Simulation summary

- K2CaInSb2 [Ibam]: r2SCAN+rVV10 ratio of absorption cross-section to particle volume for a small sphere suspended in water at wavelengths of 400 to 700 nm 11 μm²/μm³, ratio of absorption cross-section to particle volume for a small sphere suspended in water at wavelengths of 700 to 1350 nm 5.1 μm²/μm³
- Y6Ir2Te3Se [C2/m]: r2SCAN+rVV10 ratio of absorption cross-section to particle volume for a small sphere suspended in water at wavelengths of 400 to 700 nm 10 μm²/μm³, ratio of absorption cross-section to particle volume for a small sphere suspended in water at wavelengths of 700 to 1350 nm 9.1 μm²/μm³
- La8As3SeS4 [R-3m]: r2SCAN+rVV10 ratio of absorption cross-section to particle volume for a small sphere suspended in water at wavelengths of 400 to 700 nm 11 μm²/μm³, ratio of absorption cross-section to particle volume for a small sphere suspended in water at wavelengths of 700 to 1350 nm 28 μm²/μm³
- La4SnTe2S [Imma]: r2SCAN+rVV10 ratio of absorption cross-section to particle volume for a small sphere suspended in water at wavelengths of 400 to 700 nm 18 μm²/μm³, ratio of absorption cross-section to particle volume for a small sphere suspended in water at wavelengths of 700 to 1350 nm 12 μm²/μm³
- L10 FeAu: r²SCAN ratio of absorption cross-section to particle volume for a small sphere suspended in water at wavelengths of 400 to 700 nm 24 μm²/μm³, ratio of absorption cross-section to particle volume for a small sphere suspended in water at wavelengths of 700 to 1350 nm 4.2 μm²/μm³
- LaMgPd [Pnma]: r²SCAN ratio of absorption cross-section to particle volume for a small sphere suspended in water at wavelengths of 400 to 700 nm 23 μm²/μm³, ratio of absorption cross-section to particle volume for a small sphere suspended in water at wavelengths of 700 to 1350 nm 6.0 μm²/μm³
- La2GeTe [Pmmn]: r2SCAN+rVV10 ratio of absorption cross-section to particle volume for a small sphere suspended in water at wavelengths of 400 to 700 nm 14 μm²/μm³, ratio of absorption cross-section to particle volume for a small sphere suspended in water at wavelengths of 700 to 1350 nm 6.1 μm²/μm³
- Ca3Mg7Pt4 [C2/m]: r²SCAN ratio of absorption cross-section to particle volume for a small sphere suspended in water at wavelengths of 400 to 700 nm 27 μm²/μm³, ratio of absorption cross-section to particle volume for a small sphere suspended in water at wavelengths of 700 to 1350 nm 4.1 μm²/μm³
- Fe2IrGe [F-43m]: r²SCAN ratio of absorption cross-section to particle volume for a small sphere suspended in water at wavelengths of 400 to 700 nm 16 μm²/μm³, ratio of absorption cross-section to particle volume for a small sphere suspended in water at wavelengths of 700 to 1350 nm 5.2 μm²/μm³
- Hf5ZnSb3 [P6_3/mcm]: r²SCAN ratio of absorption cross-section to particle volume for a small sphere suspended in water at wavelengths of 400 to 700 nm 15 μm²/μm³, ratio of absorption cross-section to particle volume for a small sphere suspended in water at wavelengths of 700 to 1350 nm 4.6 μm²/μm³
- Y2Co2IrB6 [Cmmm]: r²SCAN ratio of absorption cross-section to particle volume for a small sphere suspended in water at wavelengths of 400 to 700 nm 15 μm²/μm³, ratio of absorption cross-section to particle volume for a small sphere suspended in water at wavelengths of 700 to 1350 nm 5.1 μm²/μm³
- Sr6Rh2Pt [P-31m]: r²SCAN ratio of absorption cross-section to particle volume for a small sphere suspended in water at wavelengths of 400 to 700 nm 32 μm²/μm³, ratio of absorption cross-section to particle volume for a small sphere suspended in water at wavelengths of 700 to 1350 nm 8.4 μm²/μm³